We ran LDA on ZnRuAs (space group P-62m) and found that its volume per atom is 14 Å^3/atom.

When a lanthanum-on-hafnium substitution (La$_{\mathrm{Hf}}$) in ordered Hf$_{0.5}$Zr$_{0.5}$O$_2$ (space group No. 7) (ordered alloy) is calculated with r2SCAN (remark: the host may rearrange around La_Hf(+1)), the charge-state transition level (0/1+) referenced to the VBM is 0.01 eV.

When MnNiPdPt (space group Pmmm) is calculated with r2SCAN with spin–orbit coupling, the net spin magnetization is 1.13 T.

We ran GW (G0W0 from r2SCAN) on cubic Zn$_4$B$_6$O$_{12}$S (space group No. 217) and found that its computed electronic band gap is 7.5 eV.